We ran SevenNet-l3i5 (machine-learned potential) on Zr3Mo2WN6 [P3m1] and found that its unit cell volume is 136.0 Å³ and its number of formula units Z is 1. We ran r2SCAN+rVV10 on K2BiInI6 [R3] and found that its unit cell volume (hexagonal axes) is 1367 Å³ and its number of formula units Z is 3. When YSc2AlN4 [R3m] is calculated with TM, the unit-cell volume (hexagonal axes) is 273.8 Å³ and the number of formula units Z is 3. We ran r2SCAN+rVV10 on LiTcSn4 [I4/mcm] and found that its cell volume V is 501.8 Å³, its number of formula units Z is 4 and its volume per atom is 20.91 Å³.